Calculations on Mn2VSe3 in P21/m with r2SCAN+rVV10 yield an average volume per atom of 21 Å3/atom.
Calculations on AlSb2O6 in P321 with r²SCAN yield an interband ε_2 at 3 eV of 0.89 and an interband ε_2 at 5 eV of 2.7.
With r2SCAN with hybrid band edges, we obtain for a SiGe3 channel with an amorphous Ti0.9Y0.1O1.95 dielectric (remark: a learned potential made the glass; this method failed its lab check) a valence band discontinuity (barrier for holes from SiGe3 into Ti0.9Y0.1O1.95) of 2.958 eV.
With r²SCAN, we obtain for Y4RuAg in No. 216 a bare plasma frequency ω_pl of 1.15 eV, an rms Fermi velocity ⟨v_F²⟩^(1/2) of 1.02 ×10⁵ m/s and a product of resistivity and mean free path of 41.8 ×10⁻¹⁶ Ω m².
Calculations on InGaSeS in No. 46 with DFT-LDA (remark: doubtful: it includes the strain energy of another functional's geometry) yield a mixing enthalpy with respect to I4/mcm InGaSe2 and I4/mcm InGaS2 of 3.287 meV atom⁻¹.
Calculations on CsAg2RhF6 in R-3 with GGA-PBEsol yield a lowest Γ-point phonon frequency excluding acoustic modes (imaginary reported as negative) of 41.16 cm⁻¹, a direction-averaged optical dielectric constant of 3.299, a n_∞ (orientational average) of 1.816 and a birefringence Δn (n_e − n_o) of -0.023.
Calculations on CuAuGa2O4 in P-6m2 (at 300 K) with r²SCAN yield a Λ_median of heat-carrying phonons of 86 nm, a thermal-conductivity-weighted median phonon group velocity of 2.8 km s⁻¹ and a median relaxation time τ of the heat carriers of 29 ps.
With GGA-PBEsol, we obtain for MnGa2 in No. 123 a formation enthalpy of -0.2 eV atom⁻¹.
Calculations on C12H17N3O7 in No. 2 with HSE yield a computed band gap E_g of 3.2 eV.
Calculations on La3Rh6Ge5 in Pmmn with r²SCAN yield a La 5d projected DOS at the Fermi level (states/eV per La atom) of 0.48, a La 4f projected DOS at the Fermi level (states/eV per La atom) of 0.067, a Rh 4d projected DOS at the Fermi level (states/eV per Rh atom) of 0.34, a Ge 4s projected DOS at the Fermi level (states/eV per Ge atom) of 0.031 and a Ge 4p projected DOS at the Fermi level (states/eV per Ge atom) of 0.29.
Calculations on ScNb2Si2 in No. 127 with r²SCAN yield a shortest Si–Si bond length of 2.43 Å, a Nb–Si nearest-neighbor distance of 2.65 Å and a Sc–Si nearest-neighbor distance of 2.73 Å.
With r²SCAN, we obtain for VCr2Ga in No. 131 a cohesive energy of 3.67 eV atom⁻¹ and a calculated density of 6.91 g/cm³.
With r2SCAN shifted to the HSE06 gap, we obtain for CsOsC3O3Cl3 in No. 14 a photon energy at which the direct absorption coefficient reaches 1 μm⁻¹ of 5.09 eV, a computed optical absorption onset relative to E_g of 0.00 eV, a photon energy at which the direct absorption coefficient reaches 10 μm⁻¹ of 5.14 eV, an absorption coefficient at 589 nm from direct transitions of 0.00 per μm and a theoretical maximum power conversion efficiency of a 0.5 μm thick solar cell from direct absorption of 0.0 %.
With r²SCAN, we obtain for EuAg2InS4 in No. 121 a V_zz(In) of -1.92 ×10²¹ V/m², an indium electric field gradient (EFG) asymmetry parameter of 0.00, an In quadrupolar coupling magnitude of 35.7 MHz, a position of the highest-frequency peak in the indium NQR spectrum of 5.96 MHz, a V_zz(S) of -8.83 ×10²¹ V/m² and a sulfur electric field gradient (EFG) asymmetry parameter of 0.02.
With rVV10, we obtain for Ru2CoPt4Cu in No. 123 (ε_biax = -1.5% in the (001) plane, all other strains zero) a computed band gap E_g of 0.0 eV.
Calculations on CdBiSb in P1 with r2SCAN+rVV10 yield a bulk modulus of 43 GPa.
With r²SCAN, we obtain for MgMn2Pt3 in No. 123 a largest on-site spin moment (sphere-integrated) of 4.05 Bohr magnetons.
With rVV10, we obtain for HfSnSe2Te2 in No. 164 a formation enthalpy of -0.5 eV atom⁻¹.
Calculations on a Ta–vacancy defect pair (Ta_Hf–V_O) in HfZrO4 in No. 7 (atomically ordered alloy) with HSE yield a binding energy for (Ta_Hf-V_O)⁺³ from Ta_Hf⁺¹ + V_O⁺² (> 0 is attractive) of -0.02 eV, a binding energy for (Ta_Hf-V_O)⁺¹ from Ta_Hf⁺¹ + V_O⁰ (> 0 is attractive) of 0.46 eV, a binding energy for (Ta_Hf-V_O)⁰ from Ta_Hf⁰ + V_O⁰ (> 0 is attractive) of 0.59 eV, a binding energy for (Ta_Hf-V_O)⁻¹ from Ta_Hf⁻¹ + V_O⁰ (> 0 is attractive) of 0.83 eV and a binding energy for (Ta_Hf-V_O)⁻² from Ta_Hf⁻¹ + V_O⁻¹ (> 0 is attractive) of 1.08 eV.
With r²SCAN, we obtain for Hf3Zr3GeSb2 in No. 189 an interband ε_2 at 0.5 eV of 35, an interband ε_2 at 0.75 eV of 40, an interband ε_2 at 1 eV of 33, an interband ε_2 at 1.25 eV of 31, an interband ε_2 at 1.5 eV of 31 and an interband ε_2 at 2 eV of 28.
With r²SCAN, we obtain for NaLiLa4Co2O12 in No. 14 a shear modulus μ of 54 GPa and a tensile modulus of 139 GPa.
Calculations on Ti3Mn4Al in P4/mmm (double counting: fixed, bands: pbesol, kelvin: 600) with PBEsol+DMFT at 600 K with a fixed double counting yield a magnetic-ion contribution to the states at the poorer edge of the DMFT gap (0 if there is no gap or a wide band sets it) of 0.00 %.
Calculations on Pb23CoSn8Te32 in No. 8 with r2SCAN+rVV10 yield a formation enthalpy of -0.4 eV atom⁻¹.
With r2SCAN with HSE06 band edges, we obtain for a Li-for-Zn substitution (Li_Zn) in ZnRh2O4 in No. 227 (under the most favorable growth conditions for the defect) (remark: further charges may be stable) a formation energy (charge -1, Fermi level at VBM) of 1.16 eV.
With r²SCAN, we obtain for Sc7NCl12 in R-3 a net spin moment of 0.0 μ_B/atom.
With r²SCAN, we obtain for MgMoRu2 in No. 225 an average volume per atom of 14 Å3/atom.
With r²SCAN, we obtain for SrNiSi2 in No. 166 a ρλ along the worst axis of 28.8 ×10⁻¹⁶ Ω m².
With GGA-PBEsol, we obtain for a Ti-for-vanadium substitution (Ti_V) (8-fold site) in V3Ag2 in No. 139 (on 1 of 15 sublattice sites) a N(E) within ~0.4 eV of E_F of 0.839 states/eV per atom.
Calculations on Y2Ir2Al3 in No. 12 with r²SCAN yield a ⟨q_Bader⟩(Y) of 1.67 e, a ⟨q_Bader⟩(Ir) of -3.73 e and a ⟨q_Bader⟩(Al) of 1.37 e.
Calculations on C2/c BiO2(100) on I-4 Cu2ZnSnS4(001), fit 3 with r2SCAN+rVV10 yield an ideal work of separation of 1.24 J/m2, a shortest interfacial contact distance of 1.96 Å and a dipole-induced potential shift at the interface of -0.0637 eV.
With r2SCAN+U, we obtain for the MgAlCrO4 spinel (211) surface in No. 74 (remark: may be polar) a surface energy of 2.0 J/m2.
Calculations on Sr2ScHfAs4 in P2/m with r2SCAN+rVV10 (remark: metallic, and in good metals electrons carry most of the heat) yield a Pugh's ratio B/G of 1.86, a longitudinal speed of sound of 4.53 km s⁻¹, a shear sound velocity of 2.54 km s⁻¹, a v_m of 2.82 km s⁻¹, a T_Debye of 289 K and a theoretical minimum κ_L of 0.63 W/m·K.